* Y2CoCuGa2 [Pmc21], (011) surface: DFT (r2SCAN) non-dissociative N2 adsorption energy with the r2SCAN functional -1.50 eV
* Cd2GeSe4 [I-42m, no. 121]: r²SCAN+rVV10 bulk elastic modulus 32 GPa
* Pt3Ni5Ge3Si5 [Cm, no. 8], at 3 GPa: DFT (r2SCAN) unit-cell edge length a 10.65 Å, b 6.909 Å, lattice constant c 7.887 Å, ρ_calc 9.552 g cm⁻³, nearest-neighbor distance averaged over all atoms 2.327 Å, min. Pt–1NN distance 2.380 Å
* ordered Mg0.25Zn0.75Se [I-42m, no. 121]: HSEsol (remark: without LO-TO splitting) ω_max(Γ) 299 cm⁻¹